Sc$_{5}$Sb$_{2}$As (Pnma) by DFT (r2SCAN) → unit cell volume (Z = 4) 705.3 Å³
CuLi$_{4}$AsBrCl (Imm2) by rev-vdW-DF2 → unit cell volume (16 atoms) 353.5 Å³, volume per atom 22.09 Å³
CsYZnTe3 (Cmcm) by DFT (r2SCAN) → unit-cell volume (24 atoms) 886.3 Å³, volume per atom 36.93 Å³
Mn$_{3}$WTi$_{2}$ (P4/mmm) by DFT (r2SCAN) → volume of the unit cell 79.13 Å³, number of formula units Z 1, volume per atom 13.19 Å³
InPd$_{4}$Mn$_{3}$ (I4/mmm) by DFT (PBEsol) (remark: not the ground state) → cell volume V 239.9 Å³, number of atoms in the cell 16
GeSb$_{2}$SeTe$_{3}$ (R3m) by rev-vdW-DF2 → unit-cell volume (hexagonal axes, 21 atoms) 625.0 Å³, volume per atom 29.76 Å³
Al$_{3}$Li (I4/mmm) by DFT (r2SCAN) → volume of the conventional unit cell 127.7 Å³, number of formula units Z 2, volume per atom 15.96 Å³
In2SnGeTe4 (P2/m) by DFT (PBEsol) → unit cell volume 230.6 Å³, number of formula units Z 1, volume per atom 28.83 Å³
delta-Ni2Al3 (P-3m1) by DFT-LDA → unit cell volume 65.55 Å³, number of formula units Z 1
α-Ti (P6$_{3}$/mmc) by DFT (r2SCAN) → volume of the unit cell 34.61 Å³, number of atoms in the cell 2
Ru7Al (P-6m2) by MACE-MPA-0 (machine-learned potential) → unit-cell volume (Z = 1) 111.3 Å³, volume per atom 13.91 Å³
Pu$_{6}$UO$_{12}$ (R-3) by DFT (r2SCAN) → unit cell volume (hexagonal axes, Z = 3) 868.7 Å³